Computed values

Calculations on monoclinic europium thiosilicate (Eu2SiS4) (P21, no. 4) with r2SCAN meta-GGA yield a unit cell volume (Z = 2) of 333.6 Å³.

Calculations on monoclinic CrPdOSe (Cm, no. 8) with PET-OMat-S (machine-learned potential) (remark: doubtful: it relaxed to a cell whose proportions differ from the given one's by over 8%) yield a unit cell volume (8 atoms) of 127.9 Å³.

Calculations on rhombohedral K4CdP2 (R-3m, no. 166) with PET-OMAD-S (machine-learned potential) yield a unit cell volume (hexagonal axes, 21 atoms) of 735.4 Å³.

Calculations on orthorhombic WTe3 (Cmcm, no. 63) with BEEF-vdW yield a unit cell volume of 434.7 Å³, a number of atoms in the cell of 16 and a volume per atom of 27.17 Å³.

With r2SCAN meta-GGA, we obtain for Mn2PdO4 (Imma) a unit cell volume (Z = 4) of 315.8 Å³.

With r²SCAN+D3(BJ), we obtain for hexagonal SnMo3S2Se6 (P-6m2, no. 187) a unit cell volume (12 atoms) of 250.9 Å³ and a volume per atom of 20.91 Å³.

With vdW-DF2, we obtain for trigonal KIrAu3C6N6 (P312, no. 149) a unit cell volume of 335.4 Å³, a number of atoms in the cell of 17 and a volume per atom of 19.73 Å³.

With r²SCAN+rVV10, we obtain for orthorhombic Ba2CuO3 (Immm, no. 71) a unit cell volume (Z = 2) of 201.4 Å³.

With GGA-PBE, we obtain for tetragonal TiTaO4 (I-4m2, no. 119) a unit cell volume of 152.6 Å³ and a number of atoms in the cell of 12.

Calculations on Sr4PbS5 (I4/m) with GGA-PBEsol yield a unit cell volume (20 atoms) of 528.8 Å³.

Calculations on cubic CuAl3 (Pm-3n, no. 223) with GGA-PBEsol yield a unit cell volume (8 atoms) of 119.8 Å³ and a volume per atom of 14.98 Å³.

With PET-MAD-S 1.6 (machine-learned potential), we obtain for orthorhombic MgCdZn3Te5 (Imm2, no. 44) a unit cell volume of 615.2 Å³, a number of formula units Z of 2 and a volume per atom of 30.76 Å³.